Calculated properties

Q: What does r2SCAN give for BaRbSb (space group P4/nmm)?
A: The volume of the unit cell (6 atoms) is 309.2 Å³.